Calculations on tetragonal HfW<sub>3</sub> (space group P4/mmm, no. 123) with optB88-vdW yield a volume of 17.1 Å³ per atom.
With r2SCAN+U, we obtain for tetragonal CaPaMo<sub>2</sub>O<sub>8</sub> (space group I-4, no. 82) a volume of 12.3 Å³ per atom.